We ran DFT-r2SCAN on Sr₂Pd₂Zn in Immm and found that its Sr-4d N(EF) per eV per Sr atom is 0.51, its Pd-4d N(EF) per eV per Pd atom is 0.13 and its Zn-3d N(EF) per eV per Zn atom is 0.008. We ran DFT-r2SCAN on Y₄Cu₃Zn in Pmmm and found that its Y-4d N(EF) per eV per Y atom is 0.74, its Cu-3d N(EF) per eV per Cu atom is 0.085 and its Zn-3d N(EF) per eV per Zn atom is 0.013. We ran DFT-r2SCAN on IrP₃O₉ in P-1 (temp. 300 K) and found that its lattice thermal conductivity along the a axis is 6.4 W/m·K, its κph ∥ b is 5.0 W/m·K and its phonon thermal conductivity parallel to c is 6.7 W/m·K. When Sr3In2Sn9 in Immm is calculated with DFT-r2SCAN, the absorptive part of the interband relative permittivity at 0.5 eV is 100, the absorptive part of the interband relative permittivity at 0.75 eV is 71, the absorptive part of the interband relative permittivity at 1 eV is 54, the absorptive part of the interband relative permittivity at 1.25 eV is 40, the absorptive part of the interband relative permittivity at 1.5 eV is 34 and the absorptive part of the interband relative permittivity at 2 eV is 26. We ran HSE06 + spin-orbit coupling on electrons in CaPdTe in P6₃/mmc and found that its thermoelectric power (TEP) at 600 K with doping of 1e+18 per cubic centimetre is -116 μV/K, its thermoelectric power (TEP) at 600 K with doping of 1e+19 per cubic centimetre is -164 μV/K, its thermoelectric power (TEP) at 600 K with doping of 1e+20 per cubic centimetre is -142 μV/K and its thermoelectric power (TEP) at 600 K with doping of 1e+21 per cubic centimetre is -147 μV/K. We ran r²SCAN+rVV10 on KSr₂YBr₈ in P2/m and found that its energy separation ΔE to the next valence band is 0.15 eV. When LaIrAs in P6₃/mmc is calculated with DFT-r2SCAN, the G-modulus is 30.2 GPa, the E is 83.6 GPa, the Poisson ratio is 0.38, the crystal density is 10.1 g cm⁻³, the B is 112 GPa and the universal anisotropy index A^U is 1.0. We ran DFT-r2SCAN on Ga₃O₃N in Pm and found that its electron effective mass m* is 0.27 m_0.